{"formula": "Rh5ZnGa4", "sg": "P4/mmm", "xc": "r2SCAN meta-GGA", "4p orbital population per Ga atom (occupied states)": 2.1, "barycentre of the filled part of the Ga 4p band referenced to the Fermi energy [eV]": -4.76}
{"formula": "orthorhombic Pd₃Pt₂Zn₃", "sg": "Immm", "xc": "r2SCAN meta-GGA", "4d orbital population per Pd atom (occupied states)": 9.5, "barycentre of the filled part of the Pd 4d band referenced to the Fermi energy [eV]": -2.99, "5d orbital population per Pt atom (occupied states)": 9.2, "barycentre of the filled part of the Pt 5d band referenced to the Fermi energy [eV]": -3.11, "3d orbital population per Zn atom (occupied states)": 10, "barycentre of the filled part of the Zn 3d band referenced to the Fermi energy [eV]": -7.31}
{"formula": "orthorhombic La₄AgAuN", "sg": "Cmcm", "xc": "r2SCAN meta-GGA", "5d orbital population per La atom (occupied states)": 2.0, "barycentre of the filled part of the La 5d band referenced to the Fermi energy [eV]": -1.63, "4f orbital population per La atom (occupied states)": 0.2, "barycentre of the filled part of the La 4f band referenced to the Fermi energy [eV]": -2.01, "4d orbital population per Ag atom (occupied states)": 9.7, "barycentre of the filled part of the Ag 4d band referenced to the Fermi energy [eV]": -5.08}
{"formula": "Ti3CoRh2", "sg": "P4/mmm", "xc": "r2SCAN meta-GGA", "3d orbital population per Ti atom (occupied states)": 2.8, "barycentre of the filled part of the Ti 3d band referenced to the Fermi energy [eV]": -2.62, "3d orbital population per Co atom (occupied states)": 7.7, "barycentre of the filled part of the Co 3d band referenced to the Fermi energy [eV]": -2.77, "4d orbital population per Rh atom (occupied states)": 8.3, "barycentre of the filled part of the Rh 4d band referenced to the Fermi energy [eV]": -3.69}